{"formula": "Cs2CdI3Br", "sg": "Immm", "xc": "r²SCAN+rVV10 shifted to the HSE06 gap", "threshold energy for direct absorption of 1 per micrometer [eV]": 3.00, "calculated absorption threshold measured from the band-gap energy [eV]": 0.30, "threshold energy for direct absorption of 10 per micrometer [eV]": 3.74, "direct contribution to the absorption coefficient at 589 nm [per μm]": 0.00, "theoretical maximum power conversion efficiency of a 0.5 μm thick solar cell from direct absorption [%]": 4.1}